Simulation summary

HoBr3 (C2/m) | r2SCAN+rVV10 | conduction-band effective mass along b 0.73 m_0 | electron effective mass at 9° from [101] 0.92 m_0 | electron effective mass at 11° from [10−1] 1.8 m_0
C<sub>12</sub>H<sub>8</sub>CoN<sub>4</sub>O<sub>2</sub> (P2<sub>1</sub>/c, no. 14) | r2SCAN+rVV10 | electron effective mass at 2° from [101] 2.6 m_0 | conduction-band effective mass along b 3.5 m_0 | effective electron mass at 22° to the a direction 8.6 m_0
Ba<sub>3</sub>Sr<sub>2</sub>Cl<sub>10</sub> (R-3m, no. 166) | r2SCAN+rVV10 | m<sub>e</sub>* (∥ ab) 1.1 m_0 | electron effective mass along [001] 2.7 m_0
TlEu(CO<sub>3</sub>)<sub>2</sub> (C2/c, no. 15) | r²SCAN | conduction-band effective mass along b 8.8 m_0 | effective electron mass at 3° to the a direction 9.4 m_0 | conduction-band effective mass at 3° from the normal to the (001) plane 36 m_0
CdBeSe<sub>2</sub> (Pna2<sub>1</sub>, no. 33) | r²SCAN | electron effective mass along [001] 0.18 m_0 | conduction-band effective mass along b 0.19 m_0 | m<sub>e</sub>*[100] 0.24 m_0
HgCd<sub>4</sub>Te<sub>5</sub> (R3m, no. 160) | r2SCAN+rVV10 | m<sub>e</sub>* (∥ ab) 0.065 m_0 | electron effective mass along [001] 0.087 m_0
C<sub>17</sub>H<sub>12</sub>O<sub>4</sub> (P-1, no. 2) | r2SCAN+rVV10 | conduction-band effective mass at 2° from the normal to the (001) plane 4.9 m_0 | electron effective mass at 5° from [110] 7.8 m_0 | electron mass in a direction 21° away from the perpendicular to the b–c plane 18 m_0
CsBS<sub>3</sub>O<sub>11</sub> (P2<sub>1</sub>/c, no. 14) | r²SCAN | conduction-band effective mass at 4° from the normal to the (001) plane 0.76 m_0 | conduction-band effective mass along b 0.82 m_0 | effective electron mass at 4° to the a direction 0.84 m_0
AcBiOS<sub>2</sub> (P4/nmm, no. 129) | r²SCAN | m<sub>e</sub>* (∥ ab) 0.15 m_0 | electron effective mass along [001] 28 m_0
MnSb<sub>4</sub>SeS<sub>6</sub> (C2/m, no. 12) | r2SCAN+rVV10 | conduction-band effective mass along b 0.14 m_0 | effective electron mass at 3° to the a direction 0.20 m_0 | conduction-band effective mass at 3° from the normal to the (001) plane 0.78 m_0
FeS (Cmme, no. 67) | r2SCAN+rVV10 | m<sub>e</sub>*[100] 1.1 m_0 | electron effective mass along [001] 1.8 m_0 | conduction-band effective mass along b 2.2 m_0
SrTm<sub>2</sub>O<sub>4</sub> (Pnma, no. 62) | r²SCAN | conduction-band effective mass along b 0.48 m_0 | electron effective mass along [001] 0.80 m_0 | m<sub>e</sub>*[100] 1.2 m_0